Calculated properties

crystal & space group & theory & result \\
\hline
triclinic C24H30Cl4N4O2 & P-1 & r²SCAN+rVV10 & shortest H–O distance 0.98 Å; shortest H–N distance 1.05 Å; shortest C–H distance 1.08 Å; closest C–C contact distance 1.38 Å; shortest H–Cl distance 1.92 Å \\
Na2Cr(AsO4)(CO3) & P21/m & r²SCAN+U & shortest C–O distance 1.24 Å; shortest As–O distance 1.68 Å; shortest Cr–O distance 1.98 Å; shortest Na–O distance 2.25 Å \\
MgIrPd2B & P4/mmm & r2SCAN & shortest Ir–B distance 2.03 Å; shortest Pd–B distance 2.08 Å; shortest Mg–Pd distance 2.91 Å \\
monoclinic Tl3TbEr2Se6 & C2/m & r²SCAN+rVV10 & shortest Er–Se distance 2.84 Å; shortest Tb–Se distance 2.87 Å; shortest Tl–Se distance 3.27 Å \\
Mg4MnRh5 & P4/mmm & r2SCAN & shortest Mn–Rh distance 2.62 Å; shortest Mg–Rh distance 2.66 Å \\
monoclinic CsRe3S4Br2 & P21/c & r²SCAN+rVV10 & shortest Re–S distance 2.39 Å; shortest Re–Br distance 2.54 Å; shortest Cs–S distance 3.52 Å \\
tetragonal Ba2SrPt2 & P4/mbm & r2SCAN & shortest Sr–Pt distance 3.23 Å; shortest Ba–Pt distance 3.24 Å \\
tetragonal Sc5Ir4Zn & P4/mmm & r2SCAN & shortest Sc–Ir distance 2.77 Å; shortest Sc–Zn distance 2.87 Å \\
orthorhombic Mg11Pd4Au9 & Cmmm & r2SCAN & shortest Mg–Pd distance 2.65 Å; shortest Pd–Au distance 2.72 Å; shortest Mg–Au distance 2.78 Å \\
monoclinic Sr3Ag4Sn7 & C2/m & r2SCAN & shortest Ag–Sn distance 2.74 Å; closest Sn–Sn contact distance 2.88 Å; shortest Sr–Sn distance 3.42 Å; shortest Sr–Ag distance 3.43 Å \\
orthorhombic CeAcTaN4 & Cmcm & r2SCAN & shortest Ta–N distance 1.92 Å; shortest Ce–N distance 2.08 Å; shortest Ac–N distance 2.52 Å \\
tetragonal TlInNpBr6 & P42nm & r²SCAN+U & shortest Np–Br distance 2.77 Å; shortest In–Br distance 3.17 Å; shortest Tl–Br distance 3.27 Å \\
tetragonal Hf4NbSn3 & I4/mcm & r2SCAN & closest Nb–Nb contact distance 2.78 Å; closest Sn–Sn contact distance 2.78 Å; shortest Nb–Sn distance 2.90 Å; shortest Hf–Sn distance 2.92 Å \\
monoclinic Na3Sc3MoO8 & C2/m & r²SCAN+U & shortest Mo–O distance 2.03 Å; shortest Sc–O distance 2.11 Å; shortest Na–O distance 2.42 Å \\
rhombohedral Cs4K3NaF8 & R-3m & r2SCAN & shortest Na–F distance 2.58 Å; shortest K–F distance 2.67 Å; shortest Cs–F distance 2.92 Å \\
triclinic C12H14I6N2 & P-1 & r²SCAN+rVV10 & shortest C–H distance 1.08 Å; shortest C–N distance 1.34 Å; closest C–C contact distance 1.37 Å; closest I–I contact distance 2.94 Å \\
orthorhombic V3Cr2Ru3 & Immm & r2SCAN & shortest V–Cr distance 2.51 Å; shortest V–Ru distance 2.54 Å \\
orthorhombic HfNbMo6 & Amm2 & r2SCAN & closest Mo–Mo contact distance 2.74 Å; shortest Nb–Mo distance 2.75 Å; shortest Hf–Mo distance 2.76 Å \\
triclinic C9H11NO6S & P-1 & r²SCAN+rVV10 & shortest H–O distance 0.98 Å; shortest H–N distance 1.03 Å; shortest C–H distance 1.08 Å; shortest C–N distance 1.33 Å; shortest C–O distance 1.34 Å; closest C–C contact distance 1.37 Å \\
monoclinic C2H8N10O4 & P21/c & r²SCAN+rVV10 & shortest H–O distance 1.01 Å; shortest H–N distance 1.03 Å; closest N–N contact distance 1.31 Å; shortest O–N distance 1.31 Å; shortest C–N distance 1.33 Å \\
hexagonal SrMgAg & P-62m & r2SCAN & shortest Mg–Ag distance 2.94 Å; shortest Sr–Ag distance 3.31 Å \\
orthorhombic Pd6CuAg2 & Fmmm & r2SCAN & shortest Cu–Ag distance 2.72 Å; closest Pd–Pd contact distance 2.73 Å \\
orthorhombic Ca3GeO4Cl2 & Pnma & r2SCAN & shortest Ge–O distance 1.75 Å; shortest Ca–O distance 2.27 Å; shortest Ca–Cl distance 2.79 Å \\
monoclinic Mn2BrCl3 & C2/m & r²SCAN+U+rVV10 & shortest Mn–Cl distance 2.52 Å; shortest Mn–Br distance 2.67 Å \\